Simulation summary

At the PBEsol level, HfLi2S2Se [C2/m, monoclinic] shows a conventional cell volume (24 atoms) of 493.1 Å³.
At the HSE06 level, GdNaSiS4 [P2_1, monoclinic] shows a conventional cell volume (14 atoms) of 326.3 Å³ and a volume per atom of 23.31 Å³.
According to r2SCAN, AuSbAs [P213] has a conventional cell volume of 273.6 Å³ and a number of formula units Z of 4.
According to r2SCAN, Na2MgZnN2 [P-4m2] has a conventional cell volume of 77.58 Å³ and a number of formula units Z of 1.
According to PBEsol, Ta2MoO8 [Cmm2] has a conventional cell volume (22 atoms) of 303.7 Å³.
According to PBEsol, Pd6MgSc [P4/mmm, tetragonal] has a conventional cell volume of 120.9 Å³ and a number of atoms in the cell of 8.
At the MACE-MPA-0 (machine-learned potential) level, Ti2ZrNbO8 [P-4m2, tetragonal] shows a conventional cell volume (Z = 1) of 130.2 Å³ and a volume per atom of 10.85 Å³.
At the PBEsol level, MoTi3Hf2N6 [Cm, monoclinic] shows a conventional cell volume (24 atoms) of 243.2 Å³.